First-principles data

1. C12Cl8N4S2 [C2/m], at 1 GPa: rVV10 V/N 15.6 A^3/atom
2. orthorhombic Sr-Au-Zn compound Sr2Au3Zn2 [Cmcm]: DFT (r2SCAN) real part of the dielectric function at 633 nm -9.1, imaginary part of the dielectric function at 633 nm 13
3. Fe2Al3 [I4/mmm]: DFT (r2SCAN) maximum sphere-projected spin moment 1.23 Bohr magnetons
4. Ag2BeSiO4 [Pc]: DFT (r2SCAN) density ρ 5.88 g/cm³, energy relative to the most stable decomposition products 14 meV per atom, E_coh 5.13 eV atom⁻¹